monoclinic As3 Cu1 Ge1 Si1 [Cm, No. 8] was studied in HSE06, where its theoretical bandgap equals 0.00 eV.
Within HSE06, tetragonal K6 O5 Pb1 [I4mm, No. 107] is found to have a theoretical bandgap of 2.78 eV.